DFT results

RhZnF6 [R-3]
functional: AM05
total magnetization per formula unit: 1.00 Bohr magnetons